Calculated properties

1. Pd4AuSe8 [F-43m]: r²SCAN unit cell volume (Z = 4) 1187 Å³
2. hexagonal NaBiO2 [P63/mmc]: LDA conventional cell volume 148.2 Å³, number of formula units Z 2
3. monoclinic Sc5HfN5 [Cm]: r²SCAN volume of the conventional unit cell (22 atoms) 276.3 Å³
4. triclinic Li2BiAsF12 [P-1]: r²SCAN volume of the conventional unit cell (16 atoms) 199.3 Å³, volume per atom 12.46 Å³
5. tetragonal TlPu2O2 [I4/mmm]: r²SCAN unit cell volume 207.5 Å³, number of formula units Z 2, volume per atom 20.75 Å³
6. rhombohedral GaAlO3 [R-3]: r2SCAN+D4 volume of the conventional unit cell (hexagonal axes, 30 atoms) 269.7 Å³
7. tetragonal FeSe [P4/nmm]: rev-vdW-DF2 (remark: doubtful) unit cell volume 72.50 Å³, number of formula units Z 2, volume per atom 18.12 Å³
8. CsRbLi4Br6 [C2/m]: GGA-PBEsol cell volume (24 atoms) 667.8 Å³